Computed values

crystal	space group	case	functional	remark	result
tetragonal Ba-Sr-Ca-Pt compound BaSrCa2Pt	P4/mmm, tetragonal	neutral B_i, supercell of 30 atoms	GGA-PBEsol	-	density of states within about 0.4 eV of the Fermi level 0.827 states/eV per atom
hexagonal TiCr2RuC2 (titanium chromium ruthenium carbide)	P63/mmc, hexagonal	-	GGA-PBEsol	-	density of states within about 0.4 eV of the Fermi level 0.784 states/eV per atom; shear modulus (Hill average) 129.3 GPa; Young's modulus (Hill average) 336.7 GPa; elastic constant C11 472.9 GPa; elastic constant C12 160.3 GPa; elastic constant C13 191.4 GPa
trigonal ZrHf4Se6Te4	P3m1, trigonal	As_Te (site 2 of 4), 1 of 12 replaced	rVV10	-	density of states within about 0.4 eV of the Fermi level 0.251 states/eV per atom
TaMoPd10	C2/m	-	DFT-LDA	-	density of states within about 0.4 eV of the Fermi level 0.741 states/eV per atom
STe2	Fmmm	-	optB88-vdW	doubtful	density of states within about 0.4 eV of the Fermi level 0.535 states/eV per atom
orthorhombic ScPtGe (scandium platinum germanide)	Pnma, orthorhombic	neutral Pt_Ge, supercell of 24 atoms	r2SCAN+SOC	-	density of states within about 0.4 eV of the Fermi level 0.450 states/eV per atom
orthorhombic ZrMoHfCN2	Cmcm, orthorhombic	under 16 GPa	optB88-vdW	-	density of states within about 0.4 eV of the Fermi level 0.515 states/eV per atom
WPt	Amm2	Pd substituting for Pt (next to 4 Pt and 8 W), 1 in 18	DFT-LDA	-	density of states within about 0.4 eV of the Fermi level 0.616 states/eV per atom